* zircon-type ScPO4 (I41/amd), interstitial Sc: r2SCAN with HSE06 band edges number of unpaired electrons per defect of charge +3 0.00, number of unpaired electrons per defect of charge +2 1, number of unpaired electrons per defect of charge +1 0.00, number of unpaired electrons per defect of charge 0 1